MACE-MPA-0 (machine-learned potential) gives IrUSi (space group Pnma, #62) a volume of the conventional unit cell of 215.1 Å³ and a number of formula units Z of 4.